DFT results

crystal & symmetry & system & theory & remark & result \\
\hline
AuPd$_2$Ta & R$\bar{3}$m & - & RPA@r²SCAN & - & formation energy per atom -0.19 eV per atom \\
Hf$_3$Co$_2$Ge$_4$ & C2/m & substitutional silicon on the germanium site (SiGe) (3-fold site), 1 of 16 replaced & HSE06 & - & degree of spin polarisation around E$_F$ 2.46 %; maximum spin magnetic moment on a single atom 1.344 Bohr magnetons \\
HfMnSb$_2$O$_8$ & Cmmm & at 300 kelvin & r²SCAN+U & - & lattice thermal conductivity along the a axis 22 W/mK; b-axis lattice thermal conductivity 15 W/mK; phonon thermal conductivity parallel to c 23 W/mK \\
Au$_3$SbTe & R3m & - & r²SCAN+rVV10 & - & resistivity × MFP, worst axis 738 ×10⁻¹⁶ Ω m² \\
(01$\bar{1}$2)-oriented Rh$_3$Y$_2$Ge surface & R$\bar{3}$m & terminated by a half-occupied layer of RhGe over Y & r2SCAN & - & E$_{vac}$ − E$_F$ 3.66 eV \\
PtV$_2$N & P6$_3$/mmc & - & r2SCAN & - & C$_{abs}$/V of a small sphere in water (400–700 nm) 12 μm²/μm³; C$_{abs}$/V of a small sphere in water (700–1350 nm) 3.7 μm²/μm³ \\
Au$_2$Rh$_2$Ca$_7$ & Imm2 & - & r2SCAN & - & Ca 3d PDOS at E$_F$ (states/eV/Ca atom) 0.29; Rh 4d PDOS at E$_F$ (states/eV/Rh atom) 0.19; Au 5d PDOS at E$_F$ (states/eV/Au atom) 0.025 \\
Hg$_2$CsS$_2$Cl & Pmmn & - & r²SCAN+rVV10 & - & Bader partial charge averaged over Cs sites 0.84 e; Bader partial charge averaged over Hg sites 0.57 e; Bader partial charge averaged over S sites -0.58 e; Bader partial charge averaged over Cl sites -0.81 e \\
Ag2CuVTe4 & P-42m & - & LDA & - & calculated VBM–CBM gap 0.38 eV \\
Ni5Cu2Ga & I4/mmm & - & r2SCAN & - & EFG tensor eigenvalue V$_{zz}$ for Cu 0.02 ×10²¹ V/m²; EFG tensor eigenvalue V$_{zz}$ for Ga -1.20 ×10²¹ V/m²; Ga quadrupolar asymmetry parameter η$_Q$ 0.00; unsigned quadrupole coupling constant (QCC) of Ga 4.96 MHz; highest Ga NQR frequency 2.48 MHz \\
SnTa3S6 & P63/mcm & - & HSE06 + SOC & - & σ$_a$/τ (undoped, 300 K) 190 ×10¹⁸ per Ω m s; σ$_a$/τ (undoped, 600 K) 190 ×10¹⁸ per Ω m s; σ$_a$/τ (undoped, 900 K) 190 ×10¹⁸ per Ω m s; σ$_{cc}$/τ at zero doping and T = 300 K 6.3 ×10¹⁸ per Ω m s; σ$_{cc}$/τ at zero doping and T = 600 K 6.3 ×10¹⁸ per Ω m s; σ$_{cc}$/τ at zero doping and T = 900 K 6.1 ×10¹⁸ per Ω m s \\
RhZn$_2$Na$_3$O$_6$ & C2/m & - & r2SCAN & - & magnetic moment 0.00 μB per atom \\
TiPdO$_4$ & I4$_1$md & oxygen monovacancy (VO), at (0, 0.3, 0.5) on the 8b Wyckoff position & r²SCAN with HSE06 band edges & further charges may be stable & ZPL (h⁺ capture at q = 0) 1.41 eV; Franck-Condon shift d$_{FC}$ for capture of a hole by a center of charge 0 0.50 eV; average phonon energy for hole capture in charge state 0 27 meV; S (Huang–Rhys, lower bound) for h⁺ capture at q = 0 18.5; crossing-point barrier for nonradiative multiphonon hole capture by the center in charge state 0 0.41 eV; emission peak energy for radiative hole capture in charge state 0 0.91 eV \\
ScBeTlS$_3$ & Cmcm & - & r2SCAN & - & EFG tensor eigenvalue V$_{zz}$ for Tl -4.18 ×10²¹ V/m²; Tl quadrupolar asymmetry parameter η$_Q$ 0.80; EFG tensor eigenvalue V$_{zz}$ for Be -0.27 ×10²¹ V/m²; Be quadrupolar asymmetry parameter η$_Q$ 0.46; unsigned quadrupole coupling constant (QCC) of Be 0.348 MHz; highest Be NQR frequency 0.180 MHz \\
Ta2Pt3Se8 & Pbam & Pt vacancy, site 2a at 0 0 0 & r²SCAN with HSE06 band edges & further charges may be stable & charge-state transition level (-2/-1) referenced to the VBM 0.93 eV; charge-state transition level (-2/-1) under the CBM 0.24 eV \\
(100)-oriented AlCo$_6$Fe$_5$ surface & Immm & terminated by AlCo6Fe5 over AlCo6Fe5 & r2SCAN & - & local magnetic moment of the topmost Fe atoms 3.11 Bohr magnetons; local magnetic moment of the topmost Co atoms 1.84 Bohr magnetons \\
RuTeSe & Pca2$_1$ & - & HSE06 with spin-orbit coupling & - & E$_g$ (HSE06+SOC) 0.86 eV; VBM spin splitting (HSE06) 95 meV; spin splitting at the bottom of the conduction band with the HSE06 hybrid functional 0.000 meV; CBM k-linear spin-splitting strength (HSE06+SOC) 0.11 eV Å; relative weight of the Rashba component in the HSE06 conduction-band-edge spin texture 14 %; single-axis share of the spin texture at the conduction band minimum in HSE06 84 % \\
monoclinic dilithium carbonate & - & - & r2SCAN & - & ratio of bulk to shear moduli (K/G) 2.21; longitudinal speed of sound 6.73 km/s; transverse wave speed c$_T$ 3.57 km/s; mean sound speed 3.99 km/s; Debye temperature θ$_D$ 558 K; κ$_L$,min 1.7 W/mK \\
Cs$_3$GdP$_2$O$_8$ & P2$_1$ & - & r²SCAN shifted to the HSE06 gap & - & photon energy at which the direct absorption coefficient reaches 1 μm⁻¹ 6.31 eV; calculated blueshift of the absorption onset from the bandgap 0.12 eV; photon energy at which the direct absorption coefficient reaches 10 μm⁻¹ 7.70 eV; direct optical absorption coefficient α at λ = 589 nm 0.00 per μm; ideal solar cell efficiency for a 0.5 μm thick absorber with direct absorption only 0.0 % \\
ruthenium dioxide (100)/SiGe(110) stack & - & - & r²SCAN+rVV10 & this method failed a lab check: work of separation & work of interfacial separation 2.63 J m⁻² \\
Sc2Cr4Ge3C3 & C2/c & - & r2SCAN & - & carbon 2p occupation number per atom 3.3; barycentre of the filled part of the C 2p band referenced to the Fermi energy -3.94 eV \\
non-crystalline Se-Sb-Ge (34 at.% Sb and 11 at.% Ge, balance Se) & - & - & r²SCAN+rVV10 & a learned potential made the glass & mass per unit volume 4.983 g/cm3; E-modulus 18.841 GPa; mean coordination 2.633; mean bond length 2.593 Å; formation energy relative to the pure elements -0.154 eV per atom \\
SrZn2Sb2 & P-3m1 & O on Sb's site & r²SCAN+rVV10 with HSE06 band edges & - & charge-state transition level (-1/0) referenced to the VBM 0.01 eV; charge-state transition level (-1/0) under the CBM 0.36 eV \\
AlMnLa$_2$Se$_6$ & Fm$\bar{3}$m & - & PET-OMat-S (machine-learned potential) & - & cell volume per atom 23.9 A^3/atom \\
AgSbF4 & I41md & - & r2SCAN & - & distance to the convex hull 102 meV per atom; cohesive energy of the solid 3.48 eV per atom; crystal density 4.58 g/cm3; energy of formation including the spin-orbit interaction -1.980 eV per atom \\
lanthanum gallate (100)/cubic lanthanum oxide (110) stack & - & - & r²SCAN+rVV10 & - & work of interfacial separation 1.70 J m⁻²; shortest interfacial contact distance 2.01 Å; interface dipole 2.05 eV \\
ThCr2Si2-type Ir$_2$YSi$_2$ & - & - & PBEsol + SOC & - & Drude plasma frequency 4.3 eV; square root of the mean-square Fermi velocity 0.52 ×10⁶ m/s; total DOS at the Fermi level (both spins) 0.42 per eV per atom; electron–phonon mass-enhancement parameter λ 0.32; λ$_{tr}$ 0.33; energy below which phonons contribute 50% of the transport coupling constant λ$_{tr}$ 17 meV \\
PtCo$_3$Mn$_4$ & Pmmm & - & r²SCAN + SOC & - & spin part of the magnetisation 2.00 T \\
RhF3 & Fd-3m & O substituting for F, 1 in 24 & r2SCAN & - & energy of substitution 1.47 eV \\
Sb2Se3 & C2/m & - & r²SCAN + SOC & The undoped crystal's own electrons and holes change the coefficient by 10 μV/K or more up to 10¹⁸ per cm³ at 600 K and up to 10¹⁹ at 900 K, and the second set's often at heavier doping and lower temperature too. Those values, of which some even have their sign reversed, hang on the gap, and on giving electrons and holes the same relaxation time. r2SCAN usually makes a gap too narrow. HSE06 gives these bands a gap of 0.75 eV & relaxation-time-normalized conductivity at 300 K (undoped, third-highest principal value) 2.5e-05 ×10¹⁸ per Ω m s; relaxation-time-normalized conductivity at 600 K (undoped, third-highest principal value) 0.023 ×10¹⁸ per Ω m s; relaxation-time-normalized conductivity at 900 K (undoped, third-highest principal value) 0.28 ×10¹⁸ per Ω m s \\
MgGeAs2 & Pna21 & - & PBEsol & without LO-TO splitting & highest-frequency Γ mode without LO–TO splitting 289 cm-1 \\
ZnNb$_2$ & I4/mcm & - & PET-OMat-S (machine-learned potential) & - & frequency of the lowest Γ-point optical mode (negative values denote imaginary frequencies) 83.77 cm-1 \\